| compound | space group | theory | result |
|---|---|---|---|
| AgAlSe2 | R-3m, #166 | WC | volume of the unit cell (hexagonal axes, Z = 3) 274.4 Å³ |
| AuCuSnBi | P3m1, #156 | GGA-PBEsol | conventional cell volume 87.11 Å³; number of formula units Z 1 |
| ScSi2 | I4/mmm, #139 | r²SCAN | cell volume 100.6 Å³; number of formula units Z 2 |
| Al3PSb2 | P3m1, #156 | GGA-PBE | volume of the unit cell 321.6 Å³; number of atoms in the cell 12 |
| NbTe | P6_3/mmc, #194 | MACE-MPA-0 (machine-learned potential) | conventional cell volume 96.84 Å³; number of formula units Z 2 |
| YTaBr7Cl | P1, #1 | LDA | cell volume 293.8 Å³; number of formula units Z 1; volume per atom 29.38 Å³ |
| Mg4W3Mo2N10H2 | Cmcm, #63 | r2SCAN+rVV10 | unit-cell volume 770.3 Å³; number of formula units Z 4 |
| TaNbO2N2 | C2/m | r²SCAN | cell volume 324.0 Å³; number of atoms in the cell 24 |
| beta-Si3N4 | P63/m | r²SCAN | unit cell volume (14 atoms) 145.5 Å³ |
| LuNi2 Laves phase | Fd-3m | GGA-PBEsol | unit cell volume 337.9 Å³; number of atoms in the cell 24; volume per atom 14.08 Å³ |
| K3NbSe4 | Pnma, #62 | r2SCAN+rVV10 | unit cell volume 1020 Å³; number of atoms in the cell 32 |
| Cu2ZnGeSe4 | Fmm2, #42 | GGA-PBEsol | cell volume V 683.4 Å³; number of formula units Z 4; volume per atom 21.36 Å³ |
| RuCo2NiSi8 | Cm, #8 | r²SCAN | conventional cell volume (24 atoms) 318.6 Å³ |
| Ca7Au3 | Pbca, #61 | r²SCAN | conventional cell volume (Z = 8) 2498 Å³ |
| SrMgS2O8 | R-3, #148 | r2SCAN+D4 | cell volume (hexagonal axes) 416.8 Å³; number of atoms in the cell 36; volume per atom 11.58 Å³ |
| Ag2CdGeS4 | Pmn2_1, #31 | r²SCAN | cell volume V 367.8 Å³; number of formula units Z 2 |
| Na3ScO2(N3)2 | R-3m, #166 | r²SCAN | unit cell volume (hexagonal axes, Z = 3) 442.1 Å³ |
| La2SbS5 | P-1 | r²SCAN | cell volume (16 atoms) 416.2 Å³ |
| Janus SnSSe | P3m1, #156 | PET-MAD-S 1.6+D3(BJ) (machine-learned potential) | cell volume V (3 atoms) 73.16 Å³ |
| YPSe3 | P-1, #2 | r2SCAN+rVV10 | unit-cell volume (20 atoms) 497.4 Å³; volume per atom 24.87 Å³ |
| SiC | R-3m, #166 | GGA-PBE | unit cell volume (hexagonal axes) 133.1 Å³; number of formula units Z 6 |
| MnFe3Co2 | Cmmm, #65 | PET-OMat-S (machine-learned potential) | unit cell volume (Z = 2) 137.9 Å³ |
| Mg2Zn3STe4 | R3m, #160 | HSE06 | volume of the conventional unit cell (hexagonal axes) 867.1 Å³; number of formula units Z 3 |
| IrAl2 | I4/mmm, #139 | r²SCAN | unit cell volume 84.90 Å³; number of formula units Z 2; volume per atom 14.15 Å³ |
| TiIr7 | Fm-3m, #225 | GFN1-xTB (tight binding) | cell volume (Z = 4) 478.6 Å³ |
| Sr2Cu3O5 | Immm, #71 | PET-OMAD-S (machine-learned potential) | volume of the conventional unit cell (20 atoms) 243.0 Å³ |
| UPd2Al3 | P6/mmm | r²SCAN | volume of the conventional unit cell 106.0 Å³; number of atoms in the cell 6; volume per atom 17.67 Å³ |
| TiNbRu4Al2 | P4/mmm | PET-OMat-S (machine-learned potential) | unit-cell volume 115.9 Å³; number of atoms in the cell 8 |
| K6FeSi2O8 | P-1, #2 | PBE+U | unit cell volume 308.2 Å³; number of atoms in the cell 17; volume per atom 18.13 Å³ |
| Ti6Ni16Si7 G-phase | - | r²SCAN | volume of the conventional unit cell (116 atoms) 1363 Å³; volume per atom 11.75 Å³ |
| In2BiP | I-42d, #122 | r2SCAN+rVV10 | unit cell volume 495.7 Å³; number of formula units Z 4 |
| Hf2CuZn16 | R3m, #160 | r²SCAN | unit cell volume (hexagonal axes) 821.9 Å³; number of atoms in the cell 57 |